We ran r²SCAN on LuCd2SbO6 in R3 and found that its electrons per atom (filled shells, Lu 5d) is 1.3, its band centre from the valence band top (filled shells, Lu 5d) is -2.93 eV, its electrons per atom (filled shells, Lu 4f) is 14, its band centre from the valence band top (filled shells, Lu 4f) is -1.55 eV, its electrons per atom (filled shells, Cd 4d) is 9.9 and its band centre from the valence band top (filled shells, Cd 4d) is -6.35 eV.